Calculated properties

ordered Ba0.2Ca0.8Zn (space group P4/mmm) was studied in r2SCAN meta-GGA, where its volume-normalized absorption cross section of a small nanosphere in water (400–700 nm) equals 33 μm²/μm³ and its volume-normalized absorption cross section of a small nanosphere in water (700–1350 nm) equals 6.3 μm²/μm³.
BiSnNi2 (space group Pmmn) was studied in r2SCAN meta-GGA, where its volume-normalized absorption cross section of a small nanosphere in water (400–700 nm) equals 14 μm²/μm³ and its volume-normalized absorption cross section of a small nanosphere in water (700–1350 nm) equals 4.7 μm²/μm³.